Calculated properties

RhThSb [P63mc] by r2SCAN meta-GGA -> net magnetic moment per f.u. 0.00 Bohr magnetons
Pt3PdFe12 [Im-3m] by r2SCAN meta-GGA (remark: another spin order may be lower) -> net magnetic moment per f.u. 37.30 Bohr magnetons
TlOCl [Pmmn] by r2SCAN+rVV10 -> net magnetic moment per f.u. 0.00 Bohr magnetons
MoNaCs2F6 [Fm-3m] by r2SCANh -> net magnetic moment per f.u. 0.00 Bohr magnetons
Rh2H [R-3m] by r2SCAN meta-GGA (remark: the magnetic order is undecided) -> net magnetic moment per f.u. 1.3 Bohr magnetons
AlGaRh4Mn2 [P4/mmm] by r2SCAN meta-GGA -> net magnetic moment per f.u. 0.00 Bohr magnetons
ZrSi3S8 [P21] by r2SCAN+rVV10 -> net magnetic moment per f.u. 0.00 Bohr magnetons
Ir2EuB2 [Fddd] by DFT (PBE) -> net magnetic moment per f.u. 6.84 Bohr magnetons
FeMn2LuSr2O9 [P21/c] by r2SCAN+U -> net magnetic moment per f.u. 11.00 Bohr magnetons
CoRu7Mo2 [P3m1] by HSEsol (remark: another spin order may be lower) -> net magnetic moment per f.u. 1.85 Bohr magnetons
Sn2Mn2Ba [I4/mmm] by DFT (PBEsol) -> net magnetic moment per f.u. 0.00 Bohr magnetons
rutile VO2 [P42/mnm] by DFT (PBEsol) -> net magnetic moment per f.u. 1.00 Bohr magnetons
PtFeB2 [I-4m2] by DFT (PBEsol) (remark: another spin order may be lower) -> net magnetic moment per f.u. 0.75 Bohr magnetons
Zr9BiTe17 [P3m1] by r2SCAN meta-GGA -> net magnetic moment per f.u. 0.00 Bohr magnetons
CuLiSbO4 [Imma] by r2SCAN meta-GGA -> net magnetic moment per f.u. 1.00 Bohr magnetons
Mn3NiMg2O8 [Cm] by r2SCAN meta-GGA -> net magnetic moment per f.u. 0.00 Bohr magnetons
RhCrAs [P-62m] by r2SCAN meta-GGA -> net magnetic moment per f.u. 0.00 Bohr magnetons
GeSb2PTeI3 [R3m] by rev-vdW-DF2 -> net magnetic moment per f.u. 0.00 Bohr magnetons
HfNiPtBe3 [P213] by DFT (PBEsol) -> net magnetic moment per f.u. 0.00 Bohr magnetons
LiCo(SO4)F [P-1] by r2SCAN+U -> net magnetic moment per f.u. 0.00 Bohr magnetons
EuSeS [Cm] by r2SCAN meta-GGA (remark: another spin order may be lower) -> net magnetic moment per f.u. 6.0 Bohr magnetons
AlFeBO4 [Pnma] by PBE+U -> net magnetic moment per f.u. 0.00 Bohr magnetons
In2CuTlTe4 [I-4] by r2SCAN meta-GGA -> net magnetic moment per f.u. 0.00 Bohr magnetons
GaCo3Mg2 [R-3m] by HSE06 hybrid DFT -> net magnetic moment per f.u. 5.83 Bohr magnetons